Simulation summary

Crystal  Space group  Case  Method  Remark  Surface energy σ [J m⁻²]
Rb2PtCd  Cmcm  (100) surface  DFT-r2SCAN  -  0.3
tetragonal KBiWMoO<sub>8</sub>(114) slab  I-4  -  r²SCAN+rVV10  -  0.5
LuNi3H  Pm-3m  (111) surface, no spin  DFT-r2SCAN  -  1.1
B20 CoSi  P213  (210) surface, no spin  DFT-r2SCAN  -  2.3
monoclinic Ta<sub>3</sub>Te(001) slab  C2/m  -  DFT-r2SCAN  -  0.0
ScFeCo2  Fm-3m  (311) surface  DFT-r2SCAN  -  2.1
perovskite-type YRh3B  Pm-3m  (211) surface  DFT-PBEsol  -  2.5
orthorhombic ordered Hg<sub>0.5</sub>Cd<sub>0.5</sub>Te(010) slab  Pbam  -  r²SCAN+rVV10  -  0.3
orthorhombic Zr<sub>3</sub>NbN<sub>2</sub>(010) slab  Amm2  -  DFT-PBEsol  -  2.3
MgRhZn  I4/mmm  (001) surface, 13.6 Å film  DFT-HSE06  doubtful: it includes the strain energy of another functional's geometry  0.8
monoclinic BaPt<sub>4</sub>As<sub>6</sub>(001) slab  C2/c  terminated by a half-occupied layer of BaPt<sub>2</sub>, with As beneath  DFT-r2SCAN  -  1.5
trigonal Pd<sub>2</sub>Pt(01-11) slab  P-3m1  -  r²SCAN+rVV10  -  2.0